Computed values

MnFe4SiB2 (I4/mcm), at 300 K; DFT-r2SCAN; cutoff frequency for 50% of the phonon heat transport 106 cm^-1; cutoff frequency for 90% of the phonon heat transport 220 cm^-1
Bi$_2$Ti$_2$O$_7$ (C2/m, No. 12), conduction-band electrons; HSE06 + SOC; Seebeck coefficient α for a doping density of 1e+18/cm³ at 900 K -658 μV K⁻¹; Seebeck coefficient α for a doping density of 1e+19/cm³ at 900 K -461 μV K⁻¹; Seebeck coefficient α for a doping density of 1e+20/cm³ at 900 K -271 μV K⁻¹; Seebeck coefficient α for a doping density of 1e+21/cm³ at 900 K -120 μV K⁻¹
wurtzite ZnO, sulfur–sulfur defect pair (S$_{\mathrm{O}}$–S$_{\mathrm{O}}$); PBE0 (remark: the host may rearrange around S_O(+2)); association energy for S$_{\mathrm{O}}$ (q = 0) + S$_{\mathrm{O}}$ (q = +2) -> (S$_{\mathrm{O}}$-S$_{\mathrm{O}}$) (q = +2) (> 0 is attractive) 0.90 eV
C$_{14}$H$_{11}$Cl$_2$NO (Cc, No. 9); r²SCAN+rVV10; conduction-band effective mass 9.60 m₀
Y8GaSn2 (C2/m); DFT-r2SCAN; magnetisation μ$_{0M}$ 0.020 T; spin polarization at the Fermi level 5 %
FrY$_2$F$_7$ (Cmmm, No. 65); DFT-HSE06; computed E$_g$ 8.5 eV
MgGeSe$_3$ (P2$_1$/m, No. 11); r²SCAN+rVV10; E$_{form}$ -0.7 eV per atom
LiYbW$_2$O$_8$ (P2/c, No. 13); r²SCAN+rVV10, corrected for spin-orbit coupling; E$_{form}$ -2.7 eV per atom
SiAsN (P2$_1$3, No. 198); GW (G0W0@r²SCAN); computed E$_g$ 1.5 eV
MgHgS$_2$ (P-4m2, No. 115); DFT-HSE06; computed E$_g$ 2.1 eV
NaMnTeO$_6$ (P-31c, No. 163); DFT-r2SCAN; volume per atom 12 A^3/atom
cristobalite-like GeSe$_2$ (I-42d, No. 122); r²SCAN + SOC; intrinsic a-axis conductivity per unit relaxation time (σ$_a$/τ) at T = 900 K 0.00013 ×10¹⁸ per Ω m s; intrinsic c-axis conductivity per unit relaxation time (σ$_c$/τ) at T = 900 K 0.00015 ×10¹⁸ per Ω m s